Calculated properties

MgBeTe2 (Pmn2_1, no. 31) by r2SCAN+rVV10 -> nearest neighbours (Be–Te) 2.45 Å, nearest neighbours (Mg–Te) 2.74 Å
Na3Mn2InSe6 (C2/m, no. 12) by r2SCAN -> nearest neighbours (Mn–Se) 2.63 Å, nearest neighbours (In–Se) 2.74 Å, nearest neighbours (Na–Se) 2.93 Å
ScZr2Rh9 (P4/mmm) by r2SCAN -> nearest neighbours (Rh–Rh) 2.76 Å, nearest neighbours (Sc–Rh) 2.76 Å, nearest neighbours (Zr–Rh) 2.77 Å
ordered Ba0.5Sr0.5In2 (Imm2, no. 44) by r2SCAN -> nearest neighbours (In–In) 2.97 Å, nearest neighbours (Sr–In) 3.48 Å, nearest neighbours (Ba–In) 3.53 Å
Sc3P2Se (P63/mmc) by r2SCAN -> nearest neighbours (Sc–P) 2.59 Å, nearest neighbours (Sc–Se) 2.81 Å
Hf2Ni3AuAl2 (P3m1, no. 156) by r2SCAN -> nearest neighbours (Ni–Al) 2.43 Å, nearest neighbours (Hf–Ni) 2.58 Å, nearest neighbours (Au–Al) 2.59 Å
NdAsS (Pnma, no. 62) by r2SCAN -> nearest neighbours (As–As) 2.56 Å, nearest neighbours (Nd–S) 2.87 Å
ScFe10Si2 (Immm, no. 71) by r2SCAN -> nearest neighbours (Fe–Fe) 2.36 Å, nearest neighbours (Fe–Si) 2.38 Å, nearest neighbours (Sc–Fe) 2.90 Å
Ca3MoO6 (R-3, no. 148) by r2SCAN -> nearest neighbours (Mo–O) 1.92 Å, nearest neighbours (Ca–O) 2.30 Å
Y3Ni4B4C3 (I4/mmm, no. 139) by r2SCAN -> nearest neighbours (B–C) 1.49 Å, nearest neighbours (Ni–B) 2.07 Å, nearest neighbours (Y–C) 2.45 Å
MnPt9Ga2 (P4/mmm, no. 123) by r2SCAN -> nearest neighbours (Pt–Ga) 2.76 Å, nearest neighbours (Pt–Pt) 2.76 Å, nearest neighbours (Mn–Pt) 2.77 Å
thorium(IV) phosphide (Th3P4) (I-43d, no. 220) by r2SCAN -> nearest neighbours (Th–P) 2.95 Å
Y2Ru2Al (Cmce) by r2SCAN -> nearest neighbours (Ru–Al) 2.48 Å, nearest neighbours (Y–Ru) 2.88 Å
Sc4RhGa12 (Im-3m, no. 229) by r2SCAN -> nearest neighbours (Rh–Ga) 2.43 Å, nearest neighbours (Ga–Ga) 2.70 Å, nearest neighbours (Sc–Ga) 2.94 Å
Cs2VO(P2O7) (Pnma, no. 62) by r2SCAN+U -> nearest neighbours (P–O) 1.49 Å, nearest neighbours (V–O) 1.60 Å, nearest neighbours (Cs–O) 3.05 Å
Tl3W2Cl9 (P63/mmc) by r2SCAN+U+rVV10 -> nearest neighbours (W–Cl) 2.41 Å, nearest neighbours (Tl–Cl) 3.25 Å